Computed values

r2SCAN run on SrZrSiO5 (C2/c, no. 15) finished: distance to the convex hull = 18 meV/atom, E_coh = 6.72 eV per atom, density = 4.41 g/cm3
r2SCAN+rVV10 run on SrBi2SnS6 (R3, no. 146) finished: distance to the convex hull = 90 meV/atom, E_coh = 3.70 eV per atom, density = 5.13 g/cm3, SOC-corrected formation energy = -0.737 eV per atom